DFT results

CaFMnO4Si (P-1) / DFT-r2SCAN / total spin moment: 0.00 μB/formula unit